First-principles data

When triclinic ordered In0.5Ga1.5O3 [P-1, triclinic] is calculated with hybrid DFT (HSE06), the unit cell volume (20 atoms) is 227.8 Å³.

We ran DFT-PBE on monoclinic AgBaNaSe4Sn [C2, monoclinic] and found that its volume of the unit cell (Z = 2) is 478.8 Å³.

We ran DFT-PBEsol on Cu6Zn2N [P4/mmm] and found that its unit cell volume (Z = 1) is 105.3 Å³.

When tetragonal CdS4W [I41/a, tetragonal] is calculated with hybrid DFT (HSE06), the volume of the conventional unit cell is 705.6 Å³, the number of formula units Z is 4 and the volume per atom is 29.40 Å³.

When monoclinic Al2AsGa2P3 [Pm, monoclinic] is calculated with DFT-PBEsol, the volume of the unit cell (16 atoms) is 334.1 Å³.

We ran rev-vdW-DF2 on trigonal C3GeSn2 [P3m1, trigonal] and found that its volume of the unit cell is 91.63 Å³ and its number of formula units Z is 1.

We ran r²SCAN+U on KMnBO3 [P213] and found that its unit cell volume is 346.6 Å³ and its number of formula units Z is 4.

When K2Pb2Ge2O7 [P-3] is calculated with HSE06+D3, the conventional cell volume is 222.4 Å³ and the number of atoms in the cell is 13.